Computed values

Crystal	Functional	Volume of the conventional unit cell (12 atoms) [Å³]
Nowotny–Juza LiMgAs	PET-MAD-S 1.6 (machine-learned potential)	233.8